First-principles data

Within optPBE-vdW, tetragonal Sc2SnO2 (I4/mmm, No. 139) is found to have a mean atomic volume of 17.4 Å³/atom.
Co2MnAl(110) on BP(110) was studied in r2SCAN+rVV10, where its closest atomic contact across the interface equals 2.07 angstrom and its interfacial dipole energy equals -0.48 eV.
Within r2SCAN meta-GGA, monoclinic AgZn4Al5 (C2/m, No. 12) is found to have a resistivity × MFP, worst axis of 8.20 ×10⁻¹⁶ Ω m².
Within r2SCAN with HSE06 band edges, a Ti2AlC contact to α-Ga2O3(0001) (remark: this method failed its lab check) is found to have an Ec − EF at the interface of -0.07 eV and an EF − Ev at the interface of 4.70 eV.